First-principles data

monoclinic Bi2Sb6Te9S3 (Pm, #6) | MACE-MPA-0 (machine-learned potential) (remark: doubtful: the cell and its end members may not have kept one structure) | mixing enthalpy with respect to P21/m BiSb3S6 and P21/m BiSb3Te6: 11.06 meV per atom